Simulation summary

## VRuCu2 in P4/mmm
PET-OMat-S (machine-learned potential) results
formation energy: 0.01 eV/atom

## calcium niobium fluoride CaNbF6 in P-1, #2
DFT-r2SCAN results
remark: without LO-TO splitting
highest zone-center phonon frequency: 643 cm-1

## cadmium mercury zinc telluride CdHgZn2Te4 in P3m1, #156
PET-OMat-S (machine-learned potential) results
formation energy: -0.37 eV/atom

## BaO6Se2Zn in P2_1/c, #14
DFT-r2SCAN results
nearest neighbours (Se–O): 1.67 Å
nearest neighbours (Zn–O): 1.93 Å
nearest neighbours (Ba–O): 2.78 Å

## MoPtAl2 in P4/mmm
SevenNet-l3i5 (machine-learned potential) results
remark: without LO-TO splitting
highest zone-center phonon frequency: 288 cm-1

## alpha-aluminum orthophosphate
DFT-r2SCAN results
remark: signs depend on the cell's orientation
ions' part of the Pockels coefficient (r11): -0.03 pm/V
ions' part of the Pockels coefficient (r41): -0.03 pm/V

## tetragonal Ca3Mn2Ge3O12 garnet
DFT-HSE06 results
sizes of the largest moments within atomic spheres (Mn): 3.37 μB

## AlAs3Ga4N2 in R3m, #160
SevenNet-l3i5 (machine-learned potential) results
formation energy: -0.20 eV/atom